{"compound": "Sc3Pd4Ga2", "space_group": "C2/m", "method": "r2SCAN", "number of 4p electrons per gallium atom in filled states": 2.5, "centroid of the occupied Ga 4p PDOS (EF = 0) [eV]": -2.84}
{"compound": "Sr2BN2Br", "space_group": "R-3m", "method": "r2SCAN", "remark": "without LO-TO splitting", "maximum zone-center phonon frequency (no LO-TO splitting) [cm^-1]": 1754}
{"compound": "ScNb2Ru5B2", "space_group": "Cmmm, no. 65", "method": "r2SCAN", "intraband plasma frequency [eV]": 2.89, "Fermi velocity vF (rms) [×10⁵ m/s]": 3.37, "product of resistivity and mean free path [×10⁻¹⁶ Ω m²]": 21.3, "min. plasma freq. [eV]": 2.25, "highest plasma frequency ωp in any direction [eV]": 3.73, "ρλ along the most favorable axis [×10⁻¹⁶ Ω m²]": 12.9}
{"compound": "CdZn3Se3Te", "space_group": "P3m1", "method": "Stillinger-Weber (force field)", "Voigt–Reuss–Hill shear modulus [GPa]": 28.40, "E_VRH [GPa]": 74.67, "C11 [GPa]": 121.2, "C12 [GPa]": 55.38, "C13 [GPa]": 40.94, "C33 [GPa]": 95.02}
{"compound": "La2(SeO3)3", "space_group": "Pnma", "system": "interstitial O, in the growth that favours it most", "method": "r²SCAN with HSE06 band edges", "remark": "further charges may be stable", "formation energy at the VBM for charge state 0 [eV]": 0.99, "formation energy at the VBM for charge state -2 [eV]": 6.46}
{"compound": "C11H6Cl2FN", "space_group": "P-1", "method": "r²SCAN+rVV10", "density-of-states mass of conduction electrons [m0]": 3.9, "effective density of states for electrons at T = 300 K [cm⁻³]": 1.9e+20, "gap to the next-higher conduction band [eV]": 0.00, "mh [m0]": 4.5, "mh* (DOS) [m0]": 5.7, "effective valence band density of states (300 K) [cm⁻³]": 3.4e+20}
{"compound": "Sr2Pt4Ga3Sb", "space_group": "P-4m2, no. 115", "method": "r2SCAN", "width of the photon-energy range with hyperbolic dispersion [eV]": 0.00, "average interband dielectric loss factor ε″ over the 800–2500 nm band": 37}
{"compound": "YMn4Se8", "space_group": "R-3m, no. 166", "method": "r2SCAN", "Fermi-level density of states [per eV per atom]": 0.36}